Calculations on InGaAs2 [Pm] with PBEsol yield a unit cell volume of 406.1 Å³, a number of atoms in the cell of 16 and a volume per atom of 25.38 Å³.